First-principles data

Compound & Space group & System & Method & Surface ionization potential (IP) [eV] & lab value \\
\hline
HgSe & Pmn2$_{1}$, No. 31 & (100) surface, slab thickness = 3.9 Å & mTASK & 5.08 & HgSe (F-43m): surface ionisation energy 5.8 eV (photoelectric threshold) \\
InBiTe & Pnma, No. 62 & (100) surface, terminated by InTe over Bi, from the bulk band edges & DFT-HSE06 & 5.42 & - \\
LiAg2VO4 & I-42m & (110) surface & DFT-r2SCAN & 6.58 & - \\
K$_{3}$OBr & P4/mbm, No. 127 & (101) surface, slab thickness = 10.6 Å & AM05 & 1.06 & - \\
delafossite LuAgO2 & R-3m & (01-15) surface, ending in half a plane of Ag over O, from the bulk band edges & DFT-r2SCAN & 5.03 & - \\
Sn$_{4}$C$_{2}$O$_{12}$P$_{2}$ & P2$_{1}$/c, No. 14 & (011) surface, terminated by O over SnO, P and SnO, from the bulk band edges & DFT-r2SCAN & 6.63 & - \\
InNaO$_{2}$ & R$\bar{3}$m, No. 166 & (10$\bar{1}$1) surface, terminated by half a layer of Na over O, from the bulk band edges & DFT-r2SCAN & 5.24 & - \\
CdSb$_{2}$ & I4$_{1}$22, No. 98 & (110) surface, terminated by half a layer of Cd over 2 Sb, from the bulk band edges & DFT-HSE06 & 4.56 & - \\
MgSiO$_{3}$ & P$\bar{1}$, No. 2 & (100) surface & DFT-r2SCAN & 7.82 & - \\
BiS$_{2}$ & C2/m, No. 12 & (001) surface, terminated by S over Bi, from the bulk band edges & r2SCAN+rVV10 & 5.12 & - \\
Bi$_{2}$PbSe$_{4}$ & R$\bar{3}$m, No. 166 & (0001) surface & r2SCAN+rVV10 & 6.21 & - \\
NbCuO$_{3}$F & P$\bar{1}$, No. 2 & (001) surface, terminated by O over O and Cu, from the bulk band edges & DFT-r2SCAN & 6.66 & - \\
Ga$_{4}$InAsSb$_{4}$ & Imm2, No. 44 & (100) surface, slab thickness = 8.7 Å & BEEF-vdW & 4.86 & - \\
Ga$_{5}$Y$_{3}$O$_{12}$ & Ia$\bar{3}$d, No. 230 & (110) surface & DFT-r2SCAN & 5.97 & - \\
ZnC$_{2}$O$_{4}$ & P2$_{1}$/c, No. 14 & (011) surface, terminated by O over O and C, from the bulk band edges & DFT-r2SCAN & 7.85 & - \\
BaTeO4 & P21/c & (001) surface, ending in O over Ba, from the bulk band edges & DFT-HSE06 & 6.44 & - \\
CuYBaS$_{3}$ & Cmcm, No. 63 & (130) surface, terminated by Cu over Ba, from the bulk band edges & DFT-r2SCAN & 4.02 & - \\
Sr5Nb4O15 & P-3c1 & (10-10) surface, ending in O over Sr2NbO2, from the bulk band edges & DFT-r2SCAN & 6.18 & - \\
MoNaSbO$_{5}$ & P2$_{1}$/c, No. 14 & (120) surface, terminated by O over O, Mo, Na, O, O and SbO, from the bulk band edges & DFT-HSE06 & 7.76 & - \\
Ga$_{2}$CuAgSe$_{4}$ & I$\bar{4}$, No. 82 & (102) surface, terminated by Se over AgCuGa$_{2}$Se$_{2}$, from the bulk band edges & DFT-HSE06 & 5.78 & - \\
BaLaAgS3 & P21/m & (010) surface, 8.5 Å film & DFT-PBEsol & 4.58 & - \\
Sn$_{2}$CaBa$_{3}$ & Ibam, No. 72 & (110) surface, terminated by half a layer of Ba over Ba, from the bulk band edges & DFT-r2SCAN & 2.05 & - \\
Rb$_{3}$BP$_{2}$ & C2/c, No. 15 & (11$\bar{1}$) surface, terminated by Rb over P, from the bulk band edges & r2SCAN+rVV10 & 2.98 & - \\
Pb2CdSe3 & P-3m1 & (10-10) surface, 14.6 Å film & DFT-PBEsol & 4.83 & - \\
MnF4 & I41/a & (110) surface, ending in 2 F over half a plane of F, half a plane of F and 2 Mn, from the bulk band edges & DFT-HSE06 & 12.68 & - \\
Cd$_{2}$Hg$_{2}$MgSe$_{5}$ & I$\bar{4}$m2, No. 119 & (001) surface, terminated by half a layer of Hg over Se and Hg, from the bulk band edges & DFT-HSE06 & 5.75 & - \\
Sr$_{3}$InB$_{3}$O$_{9}$ & R$\bar{3}$, No. 148 & (11$\bar{2}$0) surface, terminated by SrO over Sr, from the bulk band edges & DFT-r2SCAN & 4.37 & - \\
AlGa$_{2}$InO$_{6}$ & C2/c, No. 15 & (010) surface, slab thickness = 9.0 Å & sX-LDA & 7.96 & - \\
rhombohedral In$_{2}$O$_{3}$ & - & (01$\bar{1}$2) surface & r2SCAN+rVV10 & 6.19 & In2O3 (Ia-3): surface ionisation energy 8.15 eV \\
Sn$_{2}$Rb$_{2}$O$_{3}$ & I2$_{1}$3, No. 199 & (100) surface & DFT-r2SCAN & 1.78 & - \\
Bi$_{3}$BaO$_{4}$SeI & Pmn2$_{1}$, No. 31 & (010) surface & DFT-r2SCAN & 6.09 & - \\
Mo$_{2}$EuTlO$_{8}$ & P4/nnc, No. 126 & (201) surface, terminated by O (out of Mo$_{2}$O$_{2}$) over O, half a layer of Mo$_{2}$O$_{2}$, O, O, TlEu, O, O, O, Mo$_{2}$O (out of Mo$_{2}$O$_{2}$) and O, from the bulk band edges & DFT-r2SCAN & 7.76 & - \\